Calculations on Cs2FeTe2 (Ibam) with HSE06 yield a calculated band gap Eg of 2.29 eV.

Calculations on CeScO3 (Pnma, No. 62) with r2SCAN+U yield a per-atom electron population of the occupied O(2p) states of 4.9 and a VBM-referenced center of mass of the occupied O 2p partial DOS of -4.13 eV.

With HSE06, we obtain for In3SbSeS (Cmcm) an enthalpy of formation of -0.35 eV/atom.

Calculations on Hf2Ag3In2 (C2/m, No. 12) with r2SCAN yield a mean Bader effective charge QB of Hf of 0.79 e, a mean Bader effective charge QB of Ag of -0.37 e and a mean Bader effective charge QB of In of -0.24 e.

Calculations on Sc10Si3Sb3 (P-62m, No. 189) with r2SCAN yield a per-atom electron population of the occupied Sb(5p) states of 3.9 and an EF-referenced center of mass of the occupied Sb 5p partial DOS of -3.59 eV.

Calculations on Na2LiVS2Se2 (P2) with PET-MAD-S 1.6 (machine-learned potential) yield an arithmetic mean of the Voigt and Reuss shear moduli of 3.71 GPa, a Young's modulus E in the Hill approximation of 9.81 GPa, a maximum zone-centre phonon frequency ω_max of the modelled cell of 501.8 cm^-1, a ΔE_mix vs. Cmm2 Li3VS2Se2 and Cmm2 Na3VS2Se2 of -2.877 meV/atom, a νH of 0.320 and a vL (polycrystal) of 2.700 km s⁻¹.

With r2SCAN, we obtain for Mg2Rh (I4/mmm, No. 139) an imaginary dielectric function ε2 (interband only) at 0.5 eV of 13, an imaginary dielectric function ε2 (interband only) at 0.75 eV of 10, an imaginary dielectric function ε2 (interband only) at 1 eV of 19, an imaginary dielectric function ε2 (interband only) at 1.25 eV of 22, an imaginary dielectric function ε2 (interband only) at 1.5 eV of 22 and an imaginary dielectric function ε2 (interband only) at 2 eV of 15.

With r2SCAN, we obtain for SrCu5Au7 (Imm2, No. 44) a maximum ρλ over the transport axes of 19.4 ×10⁻¹⁶ Ω m².

Calculations on Zn2Sn2Sb3P (C2, No. 5) with GW (G₀W₀@r2SCAN) yield a calculated Eg (direct) of 0.56 eV, a quasiparticle renormalization factor Z at the VBM of 0.74, a QP weight at the CBM of 0.75, a calculated band gap including spin-orbit coupling of 0.44 eV and a calculated smallest direct gap including spin–orbit coupling (SOC) of 0.44 eV.

With HSE06, we obtain for a random solid solution of GdAl0.625V0.375O3 (Pnma, No. 62) a calculated band gap Eg of 2.76 eV.

With HSE06, we obtain for SrCaAu2Bi2 (P-3m1, No. 164) a calculated band gap Eg of 0.00 eV.

With GW (G₀W₀@r2SCAN), we obtain for LiTaO3 (Pnma) a calculated Eg (direct) of 4.65 eV, a quasiparticle renormalization factor Z at the VBM of 0.76, a QP weight at the CBM of 0.81, a calculated band gap including spin-orbit coupling of 4.65 eV and a calculated smallest direct gap including spin–orbit coupling (SOC) of 4.65 eV. In experiments on LiTaO3 (R3c), the smallest direct gap is 4.9 eV (298 K) and the band gap is 4.7 eV.

Calculations on Mn2Sn (P63/mmc) with r2SCAN yield an orbital-resolved DOS at EF for Mn 3d (eV⁻¹ per Mn atom) of 0.53, an orbital-resolved DOS at EF for Sn 5s (eV⁻¹ per Sn atom) of 0.016 and an orbital-resolved DOS at EF for Sn 5p (eV⁻¹ per Sn atom) of 0.21.

With r2SCAN, we obtain for SrNbVO6 (P3, No. 143) a mean Sr Bader volume of 17.5 Å³, a mean Nb Bader volume of 9.3 Å³, a mean V Bader volume of 6.4 Å³ and a mean O Bader volume of 15.0 Å³.

Calculations on CrV2Te3Se (Cm, No. 8) with r2SCAN yield a bulk modulus B of 61 GPa.

With r2SCAN, we obtain for GaAsO4 (C2221) an average on-site IFC (Ga) of 380 N/m, an average on-site IFC (As) of 818 N/m and an average on-site IFC (O) of 307 N/m.